Simulation summary

crystal  symmetry  functional  maximum electro-optic figure of merit n³r/ε (ε along the field) [pm/V]
Ba$_{4}$Zn$_{3}$F$_{14}$ (barium zinc fluoride)  P$\bar{6}$2m  r²SCAN  0.02